r²SCAN predicts that Ruddlesden-Popper Ba2PbO4 (space group I4/mmm) has a net magnetic moment μ of 0.00 μB per atom. GGA-PBE gives cubic titanium monosilicide (space group Pm-3m) a net magnetic moment μ of 0.00 μB per atom. r²SCAN gives KMnH3 (space group P63/mmc) a net magnetic moment μ of 0.76 μB per atom. r2SCAN+rVV10 gives RbBrCl2 (space group Pnma) a net magnetic moment μ of 0.00 μB per atom.